r²SCAN run on V on CdZnTe2(001) finished: energy per unit interface area = 0.742 J/m^2
r²SCAN run on Zr5Ge3 on Si(001) finished: energy per unit interface area = 0.444 J/m^2
r²SCAN run on β-Ga2O3(100)/GdSi2 interface finished: energy per unit interface area = -5.54 J/m^2
r²SCAN run on InGaP2(001)/Ag3Sb interface finished: energy per unit interface area = 0.51 J/m^2